First-principles data

Q: What does vdW-DF-cx give for monoclinic Mn₂TaS₆ (space group No. 12) (treated as non-magnetic)?
A: The DOS near EF (about ±0.4 eV) is 0.914 states/eV per atom.

Task: estimate the r2SCAN+D3(BJ) result for orthorhombic Mg₄Sr (space group No. 69).
Answer: DOS near EF (about ±0.4 eV) 0.600 states/eV per atom

Task: estimate the DFT (PBEsol) result for a neutral Ir vacancy defect (Vac_Ir) (site 2 of 2) in cubic Al₁₆Ir₇Ti₆ (space group No. 225) (29-atom supercell).
Answer: DOS near EF (about ±0.4 eV) 0.524 states/eV per atom

Q: What does DFT (PBEsol) give for a neutral Mo vacancy (next to 8 Mo) in W3Mo5 (space group Im-3m) (32-atom cell)?
A: The DOS near EF (about ±0.4 eV) is 0.564 states/eV per atom.